Calculated properties

[r²SCAN+rVV10] Ca5As8 (space group #12): elastic stiffness constant C11 = 96.3 GPa, elastic stiffness constant C12 = 25.3 GPa, elastic stiffness constant C13 = 29.7 GPa, elastic stiffness constant C22 = 99.5 GPa, elastic stiffness constant C23 = 28.6 GPa, elastic stiffness constant C33 = 90.8 GPa
[r²SCAN+rVV10] CaKCsI4 (space group #107): theoretical direct band gap with SOC = 3.89 eV
[r²SCAN+rVV10+SOC] Sn4Ir4In2Ba (space group #121), As_Sn defect, 1-in-12 replacement (remark: doubtful: it includes the strain energy of another functional's geometry): substitution energy E_sub = 0.0 eV
[LDA] ReTiS4 (space group #164): N(E) within ~0.4 eV of EF = 0.628 states/eV per atom, maximum site-projected spin moment = 0.000 μ_B
[r2SCAN] Pd4Ca3Si4 (space group #71): elastic stiffness constant C11 = 164 GPa, elastic stiffness constant C12 = 52.7 GPa, elastic stiffness constant C13 = 93.8 GPa, elastic stiffness constant C22 = 118 GPa, elastic stiffness constant C23 = 68.8 GPa, elastic stiffness constant C33 = 177 GPa
[r²SCAN+rVV10] InTeS2 (space group #166): ρλ along the worst axis = 74.4 ×10⁻¹⁶ Ω m²
[r²SCAN shifted to the HSE06 gap] Ca2OSe (space group #129): RI (long-wavelength limit) = 2.10, optical permittivity ε_opt = 4.40, refractive index at 589 nm = 2.18, birefringence Δn at long wavelengths = 0.054, optical anisotropy Δn (589 nm) = 0.069, Abbe number = 19
[r2SCAN] CuCaBaGeSi2 (space group #69): real part of the dielectric function at 633 nm = 11, imaginary relative permittivity (2nk) at 633 nm = 15
[r²SCAN+rVV10] LuRb2F4 (space group #139): volume per atom = 27 Å³/atom
[r²SCAN+rVV10 with HSE06 band edges] ordered Hg0.25Cd0.75Te (space group #215), Te_i defect: ZPL of the conduction-band-to-defect transition (initial charge state +1) = 0.83 eV, E_rel (e⁻ capture at q = +1) = 0.24 eV, emission peak energy for radiative electron capture in charge state +1 = 0.59 eV, emission FWHM at 300 K for electron capture in charge state +1 = 0.26 eV
[r2SCAN] SnIrCa4 (space group #15): absorption cross section per unit volume of a small sphere in water from 400 to 700 nm = 22 μm²/μm³, absorption cross section per unit volume of a small sphere in water from 700 to 1350 nm = 6.8 μm²/μm³
[r2SCAN] Na3Sc2B3O9 (space group #167) (remark: has imaginary modes; without LO-TO splitting): highest phonon wavenumber at q = 0 (without LO–TO splitting) = 1396 1/cm